When Ni2SbTe in P-6m2 is calculated with DFT-PBEsol, the magnetic moment is 0.00 μB per formula unit.
We ran DFT-r2SCAN on Y2HfWO8 in C2 and found that its magnetic moment is 0.00 μB per formula unit.
When BLaO6W in P21 is calculated with DFT-r2SCAN, the magnetic moment is 0.00 μB per formula unit.
We ran DFT-PBEsol on B2 CoFe in Pm-3m and found that its magnetic moment is 4.50 μB per formula unit.